compound; space group; system; method; remark; result
MgS; R3m; interstitial Mg; r2SCAN with HSE06 band edges; further charges may be stable; "number of unpaired electrons (q = +2) 0.00; number of unpaired electrons (q = +1) 1; number of unpaired electrons (q = 0) 0.00"
In2MoO6; No. 136; vacancy on the Mo sublattice (V_Mo); r2SCAN with HSE06 band edges; further charges may be stable; "number of unpaired electrons (q = +4) 0.00; number of unpaired electrons (q = +3) 1; number of unpaired electrons (q = +1) 1; number of unpaired electrons (q = 0) 2; number of unpaired electrons (q = -5) 1; number of unpaired electrons (q = -6) 0.00"
AgMgGaSe3; No. 8; vacancy on the Mg sublattice (V_Mg); r2SCAN+rVV10 with HSE06 band edges; further charges may be stable; "number of unpaired electrons (q = -1) 1; number of unpaired electrons (q = -2) 0.00"
platinum dioxide; No. 186; vanadium substitutional on Pt; r2SCAN+rVV10 with HSE06 band edges; -; "number of unpaired electrons (q = +1) 0.00; number of unpaired electrons (q = 0) 1; number of unpaired electrons (q = -1) 2"
tungsten sulfoselenide; No. 187; interstitial Se (Se_i); r2SCAN+rVV10 with HSE06 band edges; -; "number of unpaired electrons (q = +1) 1; number of unpaired electrons (q = 0) 0.00"
aluminum vanadate; No. 82; vacancy on the O sublattice (v_O); r2SCAN with HSE06 band edges; further charges may be stable; "number of unpaired electrons (q = +2) 0.00; number of unpaired electrons (q = +1) 1; number of unpaired electrons (q = 0) 0.00"
Mg2NbN3; C2/c; N vacancy, site 8f at 0.16 0.43 0.07; r2SCAN with HSE06 band edges; further charges may be stable; "number of unpaired electrons (q = +3) 0.00; number of unpaired electrons (q = +2) 1; number of unpaired electrons (q = +1) 0.00"
Sr6ZrO8; No. 225; N substitutional on O (N_O), atomic position 24e: 0.21, 0, 0; r2SCAN with HSE06 band edges; further charges may be stable; "number of unpaired electrons (q = +3) 0.00; number of unpaired electrons (q = +1) 2; number of unpaired electrons (q = 0) 1; number of unpaired electrons (q = -1) 0.00"
CdPdF6; No. 148; H interstitial (H_i); r2SCAN with HSE06 band edges; -; "number of unpaired electrons (q = +1) 0.00; number of unpaired electrons (q = 0) 1; number of unpaired electrons (q = -1) 2"
CsNaTiO3; Cmcm; Ba on Cs's site; r2SCAN with HSE06 band edges; further charges may be stable; "number of unpaired electrons (q = +1) 0.00; number of unpaired electrons (q = 0) 1"
Al5As3S3; No. 25; N substitutional on S (N_S), 2h site at (0.5, 0.34, 0.27); r2SCAN with HSE06 band edges; further charges may be stable; "number of unpaired electrons (q = 0) 1; number of unpaired electrons (q = -1) 0.00"
TiSn7O16; No. 71; Nb substitutional on Ti (Nb_Ti); r2SCAN with HSE06 band edges; further charges may be stable; "number of unpaired electrons (q = +1) 0.00; number of unpaired electrons (q = 0) 1"
Sr5P8; No. 12; S substitutional on P (S_P), 4i Wyckoff site with reduced coordinates (0.29, 0, 0.74); r2SCAN+rVV10 with HSE06 band edges; -; "number of unpaired electrons (q = +1) 0.00; number of unpaired electrons (q = 0) 1; number of unpaired electrons (q = -1) 0.00"
LiTa3O8; No. 15; Ce substitutional on Li (Ce_Li); r2SCAN with HSE06 band edges; further charges may be stable; "number of unpaired electrons (q = +3) 0.00; number of unpaired electrons (q = +2) 1"
Ag2In2SeS3; C2; Ni on In's site; r2SCAN+rVV10 with HSE06 band edges; -; "number of unpaired electrons (q = 0) 3; number of unpaired electrons (q = -1) 2"
BaGe2O5; Cmce; K on Ba's site; r2SCAN with HSE06 band edges; further charges may be stable; "number of unpaired electrons (q = 0) 1; number of unpaired electrons (q = -1) 0.00"
Ti2RhIrAs2; Pm; S on As's site, site 1b at 0.12 0.5 0.88; r2SCAN with HSE06 band edges; further charges may be stable; "number of unpaired electrons (q = +1) 0.00; number of unpaired electrons (q = 0) 1"
YZn3N3; No. 194; Cr substitutional on Zn (Cr_Zn), crystallographic site 4f, x/a = 1/3, y/b = 2/3, z/c = 0.63; r2SCAN with HSE06 band edges; -; "number of unpaired electrons (q = +3) 1; number of unpaired electrons (q = +2) 2; number of unpaired electrons (q = +1) 3; number of unpaired electrons (q = 0) 4"
sinoite (disilicon dinitride oxide); -; Ru substitutional on Si (Ru_Si); r2SCAN with HSE06 band edges; -; "number of unpaired electrons (q = +1) 1; number of unpaired electrons (q = 0) 0.00; number of unpaired electrons (q = -1) 1; number of unpaired electrons (q = -3) 1; number of unpaired electrons (q = -4) 2"
Rb2NaHoF6; No. 87; Mg substitutional on Na (Mg_Na); r2SCAN with HSE06 band edges; further charges may be stable; "number of unpaired electrons (q = +1) 0.00; number of unpaired electrons (q = 0) 1"
Cu2WO4; P-1; Zn on Cu's site, site 2i at 0.22 0.7 0.4; r2SCAN with HSE06 band edges; -; "number of unpaired electrons (q = +1) 0.00; number of unpaired electrons (q = 0) 1; number of unpaired electrons (q = -1) 0.00"
PdSe2O5; No. 15; N substitutional on O (N_O), Wyckoff site 8f, x = 0.13, y = 0.23, z = 0.51; r2SCAN+rVV10 with HSE06 band edges; -; "number of unpaired electrons (q = 0) 1; number of unpaired electrons (q = -1) 0.00"
high-pressure clinoenstatite (magnesium metasilicate); No. 15; P substitutional on Si (P_Si); r2SCAN with HSE06 band edges; -; "number of unpaired electrons (q = +1) 0.00; number of unpaired electrons (q = 0) 1; number of unpaired electrons (q = -1) 0.00"
Na3AgO2; No. 72; interstitial O (O_i); r2SCAN with HSE06 band edges; further charges may be stable; "number of unpaired electrons (q = 0) 0.00; number of unpaired electrons (q = -1) 1"